{"compound": "Mg14ZnMnO16", "space_group": "Pmmm", "system": "at 300 K", "method": "r2SCAN+U", "κ_lat (a axis) [W m-1 K-1]": 25, "lattice thermal conductivity along the b axis [W m-1 K-1]": 25, "lattice thermal conductivity along the c axis [W m-1 K-1]": 23}
{"compound": "Cu2MnGeS4", "space_group": "I-42m", "system": "at 300 K", "method": "r²SCAN", "κ_lat (a axis) [W m-1 K-1]": 6.9, "lattice thermal conductivity along the b axis [W m-1 K-1]": 6.9, "lattice thermal conductivity along the c axis [W m-1 K-1]": 6.5}